First-principles data

compound, space group, system, functional, remark, result
SmBS3, "Pna2_1, no. 33", "(100) face, half a layer of S termination above Sm, B, S, S, S, S, B, Sm and 2 S", r²SCAN, 4f levels left out, height of occupied surface states above the valence-band maximum (VBM) 0.37 eV; isotropic surface stress f (tensile positive) 0.8 N/m
Mg2AsN3, "Cmc2_1, no. 36", "(010) face, N termination above Mg2As", r²SCAN, -, height of occupied surface states above the valence-band maximum (VBM) 0.20 eV; unoccupied surface-state depth (E_c − E_ss) 0.71 eV; isotropic surface stress f (tensile positive) -1.1 N/m
scheelite-type calcium wolframate, -, "(101) face, O termination above O, W and O", r²SCAN, -, height of occupied surface states above the valence-band maximum (VBM) 0.81 eV; isotropic surface stress f (tensile positive) 1.0 N/m
Y4GeO8, Pnma, "(010) surface, ending in O over O, Y and Y2GeO4", r²SCAN, -, height of occupied surface states above the valence-band maximum (VBM) 0.15 eV; unoccupied surface-state depth (E_c − E_ss) 0.21 eV; isotropic surface stress f (tensile positive) 0.0 N/m